Compound	Space group	Case	Theory	Result
HfMn2Ga5	I4/mmm	-	r2SCAN+DMFT at 600 K with a fixed double counting	relative resistivity variation (assumed scattering rate 1/τ → 0.1/τ) 3 %; DMFT power factor in the paramagnetic state at 600 K 0.0 μW/(cm K²); DMFT-calculated κel at 600 K 9.4 W/m·K
monoclinic SrLaRhRuO₆	Pm, #6	double counting: fixed, bands: r2scan, kelvin: 600	r2SCAN+DMFT at 600 K with a fixed double counting	relative resistivity variation (assumed scattering rate 1/τ → 0.1/τ) 6 %; DMFT power factor in the paramagnetic state at 600 K 0.2 μW/(cm K²); κel (DMFT, PM phase, T = 600 K) 0.7 W/m·K
tetragonal FeCo₅Ga₂	P4/mmm, #123	double counting: fixed, bands: r2scan, kelvin: 600	r2SCAN+DMFT at 600 K with a fixed double counting	relative resistivity variation (assumed scattering rate 1/τ → 0.1/τ) 4 %; DMFT power factor in the paramagnetic state at 600 K 0.8 μW/(cm K²); κel (DMFT, PM phase, T = 600 K) 8.9 W/m·K
Ru2VO6	P42/mnm	double counting: following, bands: r2scan, kelvin: 600	r2SCAN+DMFT at 600 K	relative resistivity variation (assumed scattering rate 1/τ → 0.1/τ) 61 %